DFT results

With DFT-r2SCAN, we obtain for monoclinic Am2Ca3Sb3O14 in No. 12 a total DOS at the Fermi energy calculated with SOC of 0.20 per eV per atom.
With DFT-r2SCAN, we obtain for Rb2SiO3 in P63/m a calculated E_gap of 2.85 eV.